DFT results

When SnRbSb in R3m, #160 is calculated with r²SCAN, the band gap Eg neglecting spin-orbit coupling (r2SCAN) is 0.68 eV. When LaKRb2Br6 in P21/c, #14 is calculated with r²SCAN, the band gap Eg neglecting spin-orbit coupling (r2SCAN) is 4.65 eV. We ran r²SCAN on GeP2Se6 in R3, #146 and found that its band gap Eg neglecting spin-orbit coupling (r2SCAN) is 0.61 eV. When Cd5OS4 in I-4m2, #119 is calculated with r²SCAN, the band gap Eg neglecting spin-orbit coupling (r2SCAN) is 1.17 eV. When Sn2BaS3 in C2/c, #15 is calculated with r²SCAN, the band gap Eg neglecting spin-orbit coupling (r2SCAN) is 1.20 eV. When C22H16O2 in Pc, #7 is calculated with r²SCAN, the band gap Eg neglecting spin-orbit coupling (r2SCAN) is 2.38 eV. When Rb2B2P2O9 in P-1, #2 is calculated with r²SCAN, the band gap Eg neglecting spin-orbit coupling (r2SCAN) is 6.45 eV. We ran r²SCAN on Mo6ZrS8 in R-3, #148 and found that its band gap Eg neglecting spin-orbit coupling (r2SCAN) is 0.28 eV. We ran r²SCAN on Hg2Li3SbO6 in C2/m, #12 and found that its band gap Eg neglecting spin-orbit coupling (r2SCAN) is 1.04 eV. We ran r²SCAN on Ba2CaO2I2 in I4/mmm and found that its band gap Eg neglecting spin-orbit coupling (r2SCAN) is 3.58 eV. We ran r²SCAN on NaW2O9As in P212121, #19 and found that its band gap Eg neglecting spin-orbit coupling (r2SCAN) is 2.31 eV. When WLiSbO6 in Pbcn, #60 is calculated with r²SCAN, the band gap Eg neglecting spin-orbit coupling (r2SCAN) is 3.27 eV. We ran r²SCAN on Y2GeBr2 in P-3m1, #164 and found that its band gap Eg neglecting spin-orbit coupling (r2SCAN) is 0.32 eV. When SnHgI2 in R3m, #160 is calculated with r²SCAN, the band gap Eg neglecting spin-orbit coupling (r2SCAN) is 1.70 eV. We ran r²SCAN on Cd6GeO8 in Fm-3m, #225 and found that its band gap Eg neglecting spin-orbit coupling (r2SCAN) is 0.53 eV. When copper cadmium germanium selenide in Pmn21, #31 is calculated with r²SCAN, the band gap Eg neglecting spin-orbit coupling (r2SCAN) is 0.21 eV. When Cu2CdGeSe4 (Pmn21) is measured, the band gap is 1.2 eV (orthorhombic). We ran r²SCAN on Pd2AgS3 in P-3m1, #164 and found that its band gap Eg neglecting spin-orbit coupling (r2SCAN) is 0.17 eV. When W2AlTlO8 in P-3m1, #164 is calculated with r²SCAN, the band gap Eg neglecting spin-orbit coupling (r2SCAN) is 5.18 eV. When TlAgTiF6 in P3 is calculated with r²SCAN, the band gap Eg neglecting spin-orbit coupling (r2SCAN) is 3.39 eV. We ran r²SCAN on Ca3BiP in P4/mbm and found that its band gap Eg neglecting spin-orbit coupling (r2SCAN) is 0.83 eV. When HfTh2Ca3P6 in C2/m, #12 is calculated with r²SCAN, the band gap Eg neglecting spin-orbit coupling (r2SCAN) is 0.34 eV. We ran r²SCAN on BaGeB2S6 in P1 and found that its band gap Eg neglecting spin-orbit coupling (r2SCAN) is 2.89 eV. When C10H8O8Zn in C2/c, #15 is calculated with r²SCAN, the band gap Eg neglecting spin-orbit coupling (r2SCAN) is 2.25 eV. When TlGeBrF6 in P1, #1 is calculated with r²SCAN, the band gap Eg neglecting spin-orbit coupling (r2SCAN) is 1.33 eV.